## BaSrAg4 in Immm
r2SCAN+rVV10 results
cell volume V: 329.8 Å³
number of atoms in the cell: 12

## monoclinic TiIrSi2 in P21/m
DFT (r2SCAN) results
unit cell volume (Z = 2): 113.2 Å³

## monoclinic CaLaMnTaO6 in Pc
DFT (r2SCAN) results
unit cell volume: 255.6 Å³
number of formula units Z: 2

## ZrCrMnOs in I-4m2
PET-OMat-S (machine-learned potential) results
unit cell volume: 118.6 Å³
number of atoms in the cell: 8

## MgZn3Se4 in P-43m
hybrid DFT (HSE06) results
unit cell volume: 191.6 Å³
number of atoms in the cell: 8

## tetragonal NbP in I41md
PET-OMAD-S+D3(BJ) (machine-learned potential) results
conventional cell volume (Z = 4): 120.2 Å³

## orthorhombic SiC in Pnnm
DFT (LDA) results
cell volume V: 84.81 Å³
number of formula units Z: 4
volume per atom: 10.60 Å³

## hexagonal GeO2 in P63/mmc
MACE-MPA-0 (machine-learned potential) results
unit cell volume (Z = 4): 256.3 Å³
volume per atom: 21.36 Å³